DFT results

KBaAg2Te4 (P4mm) | r2SCAN+rVV10 | volume of the conventional unit cell: 245.5 Å³ | number of formula units Z: 1
NaPb (P4/mmm) | PBE | volume of the conventional unit cell: 58.20 Å³ | number of atoms in the cell: 2
calcium metagermanate perovskite (Pnma) | optB86b-vdW | volume of the unit cell (Z = 4): 210.8 Å³ | volume per atom: 10.54 Å³
antifluorite dicalcium stannide | PBEsol | volume of the unit cell: 416.9 Å³ | number of formula units Z: 4